LaMg3As3 in Pnma
functional: DFT (r2SCAN)
cell volume: 674.8 Å³
number of atoms in the cell: 28

Pd$_{3}$In in P6$_{3}$/mmc
functional: DFT (r2SCAN)
cell volume (8 atoms): 128.1 Å³